First-principles data

BaIn₂P₄O₁₄ (C2/c, monoclinic) | DFT-r2SCAN | shear modulus 41.1 GPa | Young's modulus 99.5 GPa | Poisson ratio 0.21 | density 4.21 g/cm³ | hydrostatic bulk modulus 54.7 GPa | universal anisotropy index 0.83
anti-K2NiF4-type Ba₄As₂O | r²SCAN+rVV10 | shear modulus 24.6 GPa | Young's modulus 62.3 GPa | Poisson ratio 0.27 | density 5.23 g/cm³ | hydrostatic bulk modulus 44.3 GPa | universal anisotropy index 0.26
Ho₂Te₃ (Fddd, orthorhombic) | r²SCAN+rVV10 | shear modulus 24.9 GPa | Young's modulus 61.0 GPa | Poisson ratio 0.23 | density 7.00 g/cm³ | hydrostatic bulk modulus 37.1 GPa | universal anisotropy index 0.31
Al₃O₃N (R3̄m, rhombohedral) | DFT-r2SCAN | shear modulus 150 GPa | Young's modulus 370 GPa | Poisson ratio 0.24 | density 3.74 g/cm³ | hydrostatic bulk modulus 234 GPa | universal anisotropy index 0.75 [expt.: Al3O3N (cubic, Fd-3m): density = 3.78 g/cm³ (calculated from lattice parameter); Al3O3N (spinel, Fd-3m): Young's modulus = 330 GPa (298 K)]
AlCo₂Fe₂ (R3̄m, rhombohedral) | DFT-r2SCAN | shear modulus 106 GPa | Young's modulus 267 GPa
ZnMg₄Ca (Pmma, orthorhombic) | DFT-r2SCAN | shear modulus 19.6 GPa | Young's modulus 50.1 GPa | Poisson ratio 0.28 | density 2.34 g/cm³ | hydrostatic bulk modulus 37.1 GPa | universal anisotropy index 3.9
SrCaCu4 (Imm2) | DFT-PBEsol | shear modulus 28 GPa | Young's modulus 72 GPa
Pd8Cu2Te (C2/m) | DFT-r2SCAN | shear modulus 39.9 GPa | Young's modulus 111 GPa | Poisson ratio 0.39 | density 11.2 g/cm³ | hydrostatic bulk modulus 164 GPa | universal anisotropy index 1.8